Simulation summary

SnSiO4 in #13; r²SCAN+rVV10; unit cell volume 114.7 Å³; number of formula units Z 2
Co4NiSi10 in #139; PET-OMat-S (machine-learned potential); cell volume V (Z = 2) 385.5 Å³
LaRhGa6 in P4/mmm; DFT (PBEsol); volume of the unit cell (Z = 1) 146.9 Å³
NaLi4Sc6Cr3O6(CO3)10 in #2; DFT (r2SCAN); unit cell volume (Z = 1) 616.8 Å³